ordered Mg0.5Cd0.5SnAs2 (#82) | r2SCAN meta-GGA | unit cell volume 447.8 Å³ | number of atoms in the cell 16
Np (Im-3m) | CHGNet 0.3.0 (machine-learned potential) | unit-cell volume (2 atoms) 35.55 Å³
LiZr5Ga3 (#167) | r2SCAN meta-GGA | cell volume V (hexagonal axes) 1045 Å³ | number of atoms in the cell 54
HfSiO4 (#125) | r2SCAN meta-GGA | unit cell volume (Z = 2) 115.3 Å³